Simulation summary

| compound | space group | theory | result |
|---|---|---|---|
| rhombohedral Ni2InVO6 | #146 | PBE+U | volume of the conventional unit cell (hexagonal axes, Z = 3) 326.1 Å³; volume per atom 10.87 Å³ |
| orthorhombic SnSiO4 | #65 | r2SCAN | unit-cell volume 118.5 Å³; number of formula units Z 2 |
| tetragonal HfTaMg2 | #123 | PET-OMat-S (machine-learned potential) | unit cell volume (Z = 1) 80.48 Å³; volume per atom 20.12 Å³ |
| Pt2ZnAl2Si | P-4m2 | PBE | conventional cell volume (Z = 1) 102.8 Å³; volume per atom 17.13 Å³ |
| monoclinic ordered Hf0.5Zr0.5S2 | #12 | PET-OMAD-S+D3(BJ) (machine-learned potential) | conventional cell volume 488.5 Å³; number of atoms in the cell 24; volume per atom 20.35 Å³ |
| hexagonal Rb2Te | #194 | PBEsol | volume of the unit cell 246.4 Å³; number of atoms in the cell 6; volume per atom 41.07 Å³ |
| trigonal MnFe2 | #164 | MACE-MPA-0 (machine-learned potential) | unit cell volume (6 atoms) 67.54 Å³ |
| rhombohedral ordered CdSe0.25Te0.75 | #160 | bond-order (force field) | unit cell volume (hexagonal axes) 775.5 Å³; number of atoms in the cell 24 |